DFT results

| formula | symmetry | functional | remark | result |
|---|---|---|---|---|
| Cu3Nb2O8 | P-1 | r2SCAN | not the ground state | cell volume (13 atoms) 149.8 Å³ |
| CrPd5Sb | P4/mmm, tetragonal | r2SCAN | - | cell volume V 116.4 Å³; number of atoms in the cell 7 |
| Nb2Co3Rh3 | Im-3m | r2SCAN | - | unit cell volume (32 atoms) 429.8 Å³ |
| hexagonal delafossite ScCuO2 | - | PET-OMat-S (machine-learned potential) | - | cell volume V (Z = 2) 104.5 Å³ |
| HfAg2In | F-43m, cubic | rMS-RPBEl | - | cell volume (Z = 4) 306.5 Å³ |
| Ta2Se3S2 | C2/m, monoclinic | vdW-DF-cx | - | cell volume V 305.5 Å³; number of formula units Z 2; volume per atom 21.82 Å³ |
| ZrMoN2 | Pnma, orthorhombic | r2SCAN | - | unit-cell volume 174.9 Å³; number of atoms in the cell 16 |
| Nb2AgCu | P4mm, tetragonal | LDA | - | unit cell volume 62.79 Å³; number of atoms in the cell 4 |
| ScGe | P2_1/m, monoclinic | PBEsol | - | cell volume V 74.28 Å³; number of formula units Z 2 |
| BaCu3V4O12 | R-3, rhombohedral | PBE+U | - | cell volume V (hexagonal axes, Z = 3) 633.6 Å³ |
| In5NSb4 | I-4, tetragonal | r2SCAN | - | cell volume 599.5 Å³; number of atoms in the cell 20 |
| SnV3O9 | Cc, monoclinic | r²SCAN+U | - | cell volume V 684.8 Å³; number of atoms in the cell 52 |
| Ni2SiGe | Pmc21 | MACE-MPA-0 (machine-learned potential) | - | unit cell volume 102.9 Å³; number of formula units Z 2; volume per atom 12.87 Å³ |
| WSi3C4 | P3m1, trigonal | PBEsol | - | unit cell volume 87.40 Å³; number of formula units Z 1; volume per atom 10.93 Å³ |
| MnCoZrSi2 | I-4m2, tetragonal | r2SCAN | doubtful | cell volume V 143.7 Å³; number of formula units Z 2 |
| Sb2As2Te3 | P-3m1, trigonal | r²SCAN+rVV10 | - | unit-cell volume 212.5 Å³; number of formula units Z 1; volume per atom 30.36 Å³ |